First-principles data

Q: What does r2SCAN give for triclinic NiRh4Ir7 (#2)?
A: The principal EFG component Vzz at the Ni site is -1.01 ×10²¹ V/m², the magnitude of CQ(Ni) is 3.94 MHz and the max. NQR freq. (Ni) is 1.99 MHz.

Task: estimate the r2SCAN result for KEuMnH6 (F-43m).
Answer: VB1–VB2 splitting in the spin channel of the VBM 0.00 eV and depth of the opposite-spin valence-band top below the VBM 1.56 eV

Q: What does r2SCAN+U give for triclinic NaLi2NpBr8 (#2)?
A: The largest sphere-integrated spin magnetic moment is 2.59 Bohr magnetons.

Task: estimate the r2SCAN+rVV10 result for the (101) surface of Ta5Fe (P4/mmm) (6.0 Å film) (remark: doubtful: it includes the strain energy of another functional's geometry).
Answer: surface formation energy 3.3 J m⁻²

Task: estimate the DD-RSH-CAM result for an oxygen interstitial in α-magnesium sulfate.
Answer: charge-state transition level (0/+1) referenced to the VBM 2.98 eV, charge-state transition level (0/+1) under the CBM 7.73 eV, charge-state transition level (-2/0) referenced to the VBM 6.22 eV and charge-state transition level (-2/0) under the CBM 4.48 eV

Q: What does r2SCAN give for B2 VRu (#221)?
A: The mean density of states in a window of roughly ±0.2 eV centred on EF is 1.526 states/eV per atom and the average Fermi velocity is 3.161 10⁵ m/s.

Task: estimate the PET-MAD-S 1.6 (machine-learned potential) result for orthorhombic In2Al3As2Sb3 (#44).
Answer: θD^el 257.0 K

Q: What does r2SCAN+U give for cubic Tl2CdMnF6 (#225)?
A: The cell volume per atom is 16 Å3/atom.

Task: estimate the r2SCAN+rVV10 result for orthorhombic CsMnAmSe3 (#63).
Answer: magnitude of CQ(Mn) 26.5 MHz and max. NQR freq. (Mn) 7.40 MHz

Q: What does PET-OMAD-S+D3(BJ) (machine-learned potential) give for rhombohedral Ag3VSSe3 (#160) (remark: without LO-TO splitting)?
A: The highest-frequency Γ mode without LO–TO splitting is 391 1/cm.

Q: What does r2SCAN give for a neutral Mg vacancy in Ba4MgAu (P-1) (Mg-rich)?
A: The formation energy before geometry optimization is 0.63 eV.

Q: What does a learned potential, on a structure that the potential relaxed and DFT didn't give for YMn2SnSi (I4mm)?
A: The equilibrium volume V0 from ML force field relaxation only (no DFT relaxation) is 18.28 Å3/atom, the E_f (MLIP energy and geometry, not DFT-relaxed) is -0.433 eV per atom and the energy relative to competing phases from a machine-learning potential, on a geometry optimized with the potential but not with DFT is 108 meV atom⁻¹.

Task: estimate the HSE06 result for interstitial H in W3Se4S2 (P-6m2) (remark: The perfect crystal gains by a distortion that a defect or a carrier set off in another calculation, so it is probably unstable at 0 K, and these numbers are for the undistorted form).
Answer: charge-state transition level (0/+1) referenced to the VBM 1.02 eV and charge-state transition level (0/+1) under the CBM 0.06 eV

Q: What does r2SCAN give for the (110) surface of La3Ga2Sn3 (Cmcm) (ending in Sn over La)?
A: The isotropic surface stress f (tensile positive) is 0.0 N/m.

Task: estimate the r2SCAN+rVV10 result for triclinic C16H20Cl2FeMnN6O2 (#2).
Answer: μ_0M_s 0.13 T

Q: What does r2SCAN+rVV10 give for triclinic C9H10BrIO (#2)?
A: The effective hole mass along a direction 20 degrees from the crystallographic b axis is 2.7 m₀, the effective hole mass along a direction 9° from the a axis is 6.0 m₀ and the mh at 6° to the (001) plane normal is 31 m₀.

Q: What does r2SCAN give for rhombohedral RbCd(NO2)3 (#146)?
A: The principal EFG component Vzz at the Rb site is -0.44 ×10²¹ V/m², the ηQ(Rb) is 0.00, the magnitude of CQ(Rb) is 1.40 MHz, the max. NQR freq. (Rb) is 0.702 MHz, the principal EFG component Vzz at the Cd site is -2.42 ×10²¹ V/m² and the ηQ(Cd) is 0.00.

Task: estimate the r2SCAN result for monoclinic Cr3Mo2WB6 (#5).
Answer: calculated bandgap 0.0 eV

Task: estimate the r2SCAN+rVV10 shifted to the HSE06 gap result for Ba3CaU2S9 (P-3m1).
Answer: long-wavelength limit of the optical refractive index n∞ 2.47, optical dielectric constant 6.10, n at 589 nm 2.79, Δn (long-wavelength limit) 0.004, birefringence at 589 nm 0.052 and absorption threshold for vertical transitions at α = 1 μm⁻¹ 2.35 eV

Task: estimate the r2SCAN with spin–orbit coupling result for electrons in Sn3S4 (C2/m) (remark: The undoped crystal's own electrons and holes change the coefficient by 10 μV/K or more up to 10¹⁸ per cm³ at 600 K and up to 10¹⁹ at 900 K, and the second set's often at heavier doping and lower temperature too. Those values hang on the gap, and on giving electrons and holes the same relaxation time. r2SCAN usually makes a gap too narrow. HSE06 gives these bands a gap of 0.73 eV).
Answer: max. power factor/τ (T = 300 K) 14 ×10¹⁰ W/(m K² s), max. power factor/τ (T = 600 K) 40 ×10¹⁰ W/(m K² s) and max. power factor/τ (T = 900 K) 64 ×10¹⁰ W/(m K² s)

Q: What does r2SCAN+rVV10 give for the GaAs(110)/Ga2AsP(100) [zincblende (110)] interface?
A: The reversible work per unit area to separate the interface into two free surfaces is 1.90 J m⁻², the min. cross-interface atomic distance is 2.36 Å and the dipole at the interface is -0.04 eV.

Q: What does r2SCAN+U give for monoclinic Li4BiNiO6 (#5)?
A: The net spin moment is 0.0 Bohr magnetons per atom.

Q: What does LDA give for rhombohedral BSe (boron monoselenide) (#166) (under an applied pressure of 1 GPa)?
A: The electron effective mass m* is 0.33 m₀.

Q: What does r2SCAN give for the (100) surface of UAl2 (Fd-3m) (ending in half a plane of U over 2 Al)?
A: The surface formation energy is 1.5 J m⁻².

Q: What does GW (G₀W₀@r2SCAN) give for monoclinic Ba2Sb2O2Se3 (#12)?
A: The calculated min. direct gap is 1.74 eV, the quasiparticle weight at the valence band maximum is 0.77, the Z(CBM) is 0.78, the calculated band gap with SOC is 1.68 eV and the calculated SOC-corrected minimum direct gap is 1.68 eV.

Q: What does r2SCAN+rVV10 give for orthorhombic Sr2AuHgGeAs (#51)?
A: The density ρ is 7.83 g/cm3, the energy above the convex hull of competing phases is 27 meV atom⁻¹, the cohesive energy Ec is 3.42 eV per atom and the D(EF) is 0.08 per eV per atom.

Q: What does MACE-MPA-0 (machine-learned potential) give for AlGaSTe2 (Cc)?
A: The E_form is -0.5 eV per atom.

Task: estimate the r2SCAN result for monoclinic La3Ir2Ga4 (#12).
Answer: compression modulus 78 GPa

Q: What does r2SCAN give for rhombohedral Cu3Co3Se8 (#166)?
A: The compression modulus is 95 GPa.

Task: estimate the r2SCAN result for Cs2SrThO4 (P2/m).
Answer: E_form -2.8 eV per atom

Task: estimate the r2SCAN result for tetragonal MnNi6Ge (#123).
Answer: plasma frequency 4.56 eV, root mean square (RMS) electron velocity on the Fermi surface 4.04 ×10⁵ m/s, interconnect figure of merit ρλ 11.1 ×10⁻¹⁶ Ω m², minimum plasma frequency 4.53 eV, ωp,max 4.58 eV and best-axis ρλ 11.1 ×10⁻¹⁶ Ω m²

Q: What does r2SCAN with HSE06 band edges give for erbium incorporated on the strontium sublattice in trigonal SrBi2O6 (#162) (equilibrated with the crystal's decomposition phases) (remark: further charges may be stable)?
A: The defect formation energy at the valence band maximum (q = +1) is -1.14 eV.